r²SCAN predicts that CrAgAl<sub>2</sub> (Pm) has a largest site-resolved magnetic moment of 3.44 μ_B, a saturation magnetization of 0.00 T, a magnitude of the spin polarization at the Fermi level of 0.00 % and a FM stabilisation energy against the most favourable competing order of -52.8 meV per magnetic atom.